WNb$_{10}$ in No. 12, on the lattice of WMo10
functional: PBEsol
density of states within about 0.4 eV of the Fermi energy: 1.086 states/eV per atom

NbVMo$_{6}$ in No. 123, W atom occupying a Mo lattice site (site 2 of 3), 1 in 24
functional: PBEsol
density of states within about 0.4 eV of the Fermi energy: 0.545 states/eV per atom